## SnGeF6 (space group C2/m)
r2SCAN results
single-crystal elastic constant C46: -12.7 GPa

## tetragonal La-Y-Sc compound La15Y4Sc (space group No. 123)
r2SCAN results
single-crystal elastic constant C11: 43.1 GPa
single-crystal elastic constant C12: 13.8 GPa
single-crystal elastic constant C13: 18.8 GPa
single-crystal elastic constant C33: 42.6 GPa
single-crystal elastic constant C44: 26.2 GPa
single-crystal elastic constant C66: 25.4 GPa

## rhombohedral HoOF
r2SCAN results
single-crystal elastic constant C11: 261 GPa
single-crystal elastic constant C12: 113 GPa
single-crystal elastic constant C13: 109 GPa
single-crystal elastic constant C33: 231 GPa
single-crystal elastic constant C44: 89.0 GPa
single-crystal elastic constant C14: 27.7 GPa

## hexagonal CaSb (calcium antimonide) (space group No. 194)
r2SCAN+rVV10 results
single-crystal elastic constant C11: 70.3 GPa
single-crystal elastic constant C12: 35.4 GPa
single-crystal elastic constant C13: 17.6 GPa
single-crystal elastic constant C33: 105 GPa
single-crystal elastic constant C44: 24.2 GPa

## η-Mo4Co2C
r2SCAN results
single-crystal elastic constant C11: 479 GPa
single-crystal elastic constant C12: 188 GPa
single-crystal elastic constant C44: 129 GPa

## orthorhombic Ba-Mg-Sn compound Ba3MgSn2 (space group No. 72)
r2SCAN results
single-crystal elastic constant C44: 14.2 GPa
single-crystal elastic constant C55: 18.1 GPa
single-crystal elastic constant C66: 17.4 GPa

## tetragonal Zr-V-Fe compound Zr4VFe5 (space group No. 123)
r2SCAN results
single-crystal elastic constant C11: 223 GPa
single-crystal elastic constant C12: 64.8 GPa
single-crystal elastic constant C13: 62.1 GPa
single-crystal elastic constant C33: 212 GPa
single-crystal elastic constant C44: 37.9 GPa
single-crystal elastic constant C66: 54.3 GPa

## tetragonal Ti-Nb-Mn compound Ti2NbMn (space group No. 123)
r2SCAN results
single-crystal elastic constant C11: 300 GPa
single-crystal elastic constant C12: 96.7 GPa
single-crystal elastic constant C13: 106 GPa
single-crystal elastic constant C33: 218 GPa
single-crystal elastic constant C44: 50.3 GPa
single-crystal elastic constant C66: 28.0 GPa